amorphous GeO2, interstitial Ag, mean over sites, Fermi level at the valence band's top, against fcc Ag by DFT (r2SCAN) (remark: the same calculation in HSE06 failed its lab check; a learned potential made the glass) => ΔE$_f$ (charge state +2) -1.37 eV, ΔE$_f$ (charge state +1) -1.83 eV, ΔE$_f$ (charge state 0) 1.83 eV, ΔE$_f$ (charge state -1) 4.83 eV
ZnCuAgSiTe$_4$ (space group I$\bar{4}$, tetragonal), Cr incorporated on the Zn sublattice by r2SCAN+rVV10 with HSE06 band edges (remark: further charges may be stable) => number of unpaired electrons in the 0 charge state 4, number of unpaired electrons in the -1 charge state 5